{"formula": "orthorhombic F3HMgRb2", "sg": "#71", "xc": "r2SCAN", "Vzz at the Rb nucleus [×10²¹ V/m²]": 0.38, "quadrupole asymmetry parameter for rubidium": 0.30, "Rb quadrupolar coupling constant CQ (absolute value) [MHz]": 1.24, "highest pure quadrupole resonance frequency of rubidium [MHz]": 0.629, "Vzz at the Mg nucleus [×10²¹ V/m²]": -0.95, "quadrupole asymmetry parameter for magnesium": 0.36}
{"formula": "rhombohedral O12TeY6", "sg": "#148", "case": "point defect Te(i)", "xc": "r²SCAN with HSE06 band edges", "remark": "further charges may be stable", "transition level (4+/6+) above Ev [eV]": 1.21, "transition level (4+/6+) below Ec [eV]": 3.53, "transition level (2+/4+) above Ev [eV]": 2.17, "transition level (2+/4+) below Ec [eV]": 2.58}
{"formula": "cubic GaNbRh2", "sg": "#225", "xc": "r2SCAN", "theoretical density [g/cm^3]": 10.22, "decomposition energy ΔEd (compound minus competing phases) [meV atom⁻¹]": 130, "cohesive energy Ec [eV per atom]": 5.58, "DOS at the Fermi level [per eV per atom]": 0.88}
{"formula": "monoclinic Na5PaS5", "sg": "#12", "case": "at T = 600 K", "xc": "r2SCAN", "lattice heat conductivity [W m⁻¹ K⁻¹]": 1.6, "lattice thermal conductivity κ_pure of isotopically pure material [W m⁻¹ K⁻¹]": 1.6, "phonon thermal conductivity for a grain size of 100 nm [W m⁻¹ K⁻¹]": 1.2, "lattice heat diffusivity [mm²/s]": 0.95, "isochoric heat capacity per unit volume [MJ/(m³ K)]": 1.65, "anharmonic phonon linewidth as a percentage of phonon frequency (weighted by heat capacity)": 7.3}
{"formula": "MnCoAl2", "sg": "I4/mmm", "xc": "r2SCAN", "remark": "metallic, and in good metals electrons carry most of the heat", "ratio of bulk to shear moduli (K/G)": 1.67, "longitudinal elastic wave velocity (vl) [km/s]": 6.74, "shear wave velocity [km/s]": 3.89, "mean sound velocity vm [km/s]": 4.32, "Debye temperature [K]": 553, "glass limit of κ_lat [W m⁻¹ K⁻¹]": 1.5}
{"formula": "rhombohedral NaTmS2(0001)/orthorhombic Sr2PdO3(001) heterointerface", "xc": "r²SCAN+rVV10 with HSE06 band edges", "remark": "4f levels left out", "valence band discontinuity ΔEv (positive if higher in NaTmS2) [eV]": -0.88, "conduction band discontinuity ΔEc (positive if higher in NaTmS2) [eV]": 0.26}
{"formula": "Cu2ZnSiSe3.583S0.417", "sg": "#31", "case": "substitutionally disordered alloy", "xc": "r2SCAN", "average nearest-neighbor distance d(Cu–Se) [Å]": 2.41, "average nearest-neighbor distance d(Cu–S) [Å]": 2.28, "average nearest-neighbor distance d(Zn–Se) [Å]": 2.47, "average nearest-neighbor distance d(Zn–S) [Å]": 2.39, "average nearest-neighbor distance d(Si–Se) [Å]": 2.30, "average nearest-neighbor distance d(Si–S) [Å]": 2.17}
{"formula": "tetragonal F6OSr4", "sg": "#137", "xc": "r²SCAN shifted to the HSE06 gap", "long-wavelength limit of the optical refractive index n∞": 1.51, "electronic contribution to the dielectric constant": 2.28, "refractive index n (λ = 589 nm)": 1.52, "static electronic birefringence": 0.001, "double refraction for 589 nm light": 0.003, "Abbe no.": 66}
{"formula": "orthorhombic Ag3NaO2", "sg": "#72", "case": "at T = 300 K", "xc": "r2SCAN", "median group velocity vg of the heat carriers in the most thermally resistive direction [km/s]": 0.89, "median phonon scattering time for heat-carrying modes in the direction of poorest heat conduction [ps]": 6.4}
{"formula": "monoclinic HfO2", "case": "Ca(Hf)-Zr(Hf) associate", "xc": "r2SCAN", "lowest calculated energy vs. the NN pair (charge -2, separation 4.54 Å) [eV]": 0.02}
{"formula": "orthorhombic AuKSe", "sg": "#63", "case": "point defect Hg(Au), 1-in-8 replacement", "xc": "evGW@r²SCAN", "remark": "doubtful", "calculated widest band gap in the vicinity of the Fermi level [eV]": 1.583}
{"formula": "MnCrS4", "sg": "P-3m1", "case": "2 + 2 superlattice", "xc": "rev-vdW-DF2", "theoretical density [g/cm^3]": 4.045, "mean nearest-neighbour distance [Å]": 2.277, "lattice parameter a [Å]": 3.050, "length of lattice vector c [Å]": 23.97, "average distance from Cr to its 6 nearest neighbors [Å]": 2.289, "average distance from Mn to its 6 nearest neighbors [Å]": 2.266}
{"formula": "Cr2Ni9Zn", "sg": "P4/mmm", "xc": "r2SCAN", "remark": "metallic, and in good metals electrons carry most of the heat", "ratio of bulk to shear moduli (K/G)": 1.97, "longitudinal elastic wave velocity (vl) [km/s]": 6.04, "shear wave velocity [km/s]": 3.32, "mean sound velocity vm [km/s]": 3.70, "Debye temperature [K]": 496, "glass limit of κ_lat [W m⁻¹ K⁻¹]": 1.4}
{"formula": "monoclinic Ag2Ga2STe3(11-1)", "sg": "#5", "case": "outermost layer AgTe, subsurface Ga, from the bulk band edges", "xc": "r²SCAN+rVV10", "surface EA [eV]": 4.40}
{"formula": "Hf4ZrSe8Te2", "sg": "P3m1", "case": "neutral Te-on-Se antisite (site 3 of 8), 45-atom cell", "xc": "r²SCAN+D3(BJ)-ATM", "D(E) averaged from about 0.4 eV below to about 0.4 eV above EF [states/eV per atom]": 0.167}
{"formula": "tetragonal CaScSn6", "sg": "#123", "xc": "r2SCAN", "remark": "metallic, and in good metals electrons carry most of the heat", "ratio of bulk to shear moduli (K/G)": 2.63, "longitudinal elastic wave velocity (vl) [km/s]": 3.62, "shear wave velocity [km/s]": 1.82, "mean sound velocity vm [km/s]": 2.04, "Debye temperature [K]": 206, "glass limit of κ_lat [W m⁻¹ K⁻¹]": 0.47}
{"formula": "hexagonal Ir2PdZn3Zr3", "sg": "#189", "xc": "r2SCAN", "formation energy [eV per atom]": -0.73}
{"formula": "monoclinic AgCaCl4Rb", "sg": "#11", "xc": "r²SCAN+rVV10", "number of electrons in occupied 4p states per Rb atom": 6.0, "band center ε_4p − E_VBM of occupied Rb states [eV]": -9.40, "number of electrons in occupied 4d states per Ag atom": 9.9, "band center ε_4d − E_VBM of occupied Ag states [eV]": -1.64, "number of electrons in occupied 3p states per Cl atom": 5.7, "band center ε_3p − E_VBM of occupied Cl states [eV]": -2.10}
{"formula": "MgMoN2", "sg": "P63/mmc", "xc": "r2SCAN", "lowest q = 0 optical phonon frequency ν_opt (minus sign if imaginary) [cm^-1]": 124.6, "κl,avg (300 K) [W m⁻¹ K⁻¹]": 54.11, "300 K lattice thermal conductivity (LTC) transverse to the c axis [W m⁻¹ K⁻¹]": 65.88, "phonon thermal conductivity along the c-axis at room temperature [W m⁻¹ K⁻¹]": 30.56, "isotopically pure lattice thermal conductivity κ_pure at room temperature, averaged over x, y and z [W m⁻¹ K⁻¹]": 66.11}
{"formula": "α-Al2O3", "sg": "#167", "case": "point defect O(i)", "xc": "HSE06", "remark": "the host may rearrange around O_i(+2)", "double donor level (+/2+) above Ev [eV]": 0.10, "double donor level (+/2+) below Ec [eV]": 8.01}
{"formula": "orthorhombic AsCu2LaN", "sg": "#63", "xc": "r2SCAN", "elastic tensor component C11 [GPa]": 228, "elastic tensor component C12 [GPa]": 74.5, "elastic tensor component C13 [GPa]": 103, "elastic tensor component C22 [GPa]": 182, "elastic tensor component C23 [GPa]": 69.8, "elastic tensor component C33 [GPa]": 194}
{"formula": "monoclinic Ba2CuGePd6", "sg": "#12", "xc": "r2SCAN", "ratio of absorption cross-section to particle volume for a small sphere suspended in water at wavelengths of 400 to 700 nm [μm²/μm³]": 17, "ratio of absorption cross-section to particle volume for a small sphere suspended in water at wavelengths of 700 to 1350 nm [μm²/μm³]": 5.3}
{"formula": "cubic Eu2O7Pt2", "sg": "#227", "xc": "r2SCAN", "number of electrons in occupied 2p states per O atom": 4.8, "occupied O 2p band centre relative to EF [eV]": -3.64}
{"formula": "hexagonal SeV", "sg": "#194", "xc": "r2SCAN", "avg. spin mag. moment per V (own + induced) [μ_B]": 2.73}
{"formula": "hexagonal C3FLa2NaO9", "sg": "#187", "case": "at T = 300 K", "xc": "r2SCAN", "intragrain lattice thermal conductivity along a for a grain size of 100 nm [W m⁻¹ K⁻¹]": 2.0, "grain-interior phonon thermal conductivity parallel to b at 100 nm grain size [W m⁻¹ K⁻¹]": 2.0}
{"formula": "La2Ni", "sg": "Cmcm", "xc": "r2SCAN", "optical reflectivity R at 450 nm [%]": 56, "optical reflectivity R at 550 nm [%]": 61, "optical reflectivity R at 633 nm [%]": 62, "optical reflectivity R at 650 nm [%]": 62}
{"formula": "Ca2Ni3Ge", "sg": "P63/mmc", "xc": "r2SCAN", "real part of the dielectric function at 633 nm": -6.0, "ε″(633 nm)": 14}
{"formula": "trigonal BiCl6KV", "sg": "#163", "xc": "r²SCAN+U+rVV10", "Vzz at the K nucleus [×10²¹ V/m²]": -0.37, "quadrupole asymmetry parameter for potassium": 0.00, "K quadrupolar coupling constant CQ (absolute value) [MHz]": 0.537, "highest pure quadrupole resonance frequency of potassium [MHz]": 0.269, "Vzz at the Bi nucleus [×10²¹ V/m²]": 6.29, "quadrupole asymmetry parameter for bismuth": 0.00}
{"formula": "monoclinic CuGaMgSe3", "sg": "#8", "xc": "HSE06", "theoretical density [g/cm^3]": 4.640, "mean nearest-neighbour distance [Å]": 2.431, "lattice parameter a [Å]": 13.43, "b-axis length [Å]": 4.035, "length of lattice vector c [Å]": 5.769, "∠(a, c) of the conventional cell [°]": 115.4}
{"formula": "tetragonal AgTbTe2", "sg": "#113", "xc": "r²SCAN+rVV10 and r²SCAN", "highest longitudinal piezoelectric constant e [C/m2]": 0.33, "effective d33 along the optimum direction [pC/N]": 4.6, "maximum shear piezoelectric coefficient d [pC/N]": 16.1, "magnitude of the hydrostatic piezoelectric coefficient dh [pC/N]": 0.0, "highest longitudinal piezoelectric coefficient g [mV m/N]": 28.7, "largest squared electromechanical coupling coefficient for thickness vibration [%]": 0.8}
{"formula": "cubic MgSe4Zn3", "sg": "#215", "case": "point defect Cr(Mg)", "xc": "HSE06", "PL band width W(300 K) for electron capture by the +1 state [eV]": 0.34}
{"formula": "O55.56Na22.22Si22.22 glass", "case": "point defect Cr(Si), site average", "xc": "HSE06", "remark": "this method missed its lab check; a learned potential made the glass; HSE06 spreads holes too much in silica; only 2 of 6 sites gave a value", "vertical trap level above the valence band edge for q = +2 → +1 [eV]": 1.81, "energy separation from the vertical +2 → +1 level up to the conduction band edge [eV]": 3.48, "vertical trap level above the valence band edge for q = +1 → +2 [eV]": -1.10, "energy separation from the vertical +1 → +2 level up to the conduction band edge [eV]": 6.39}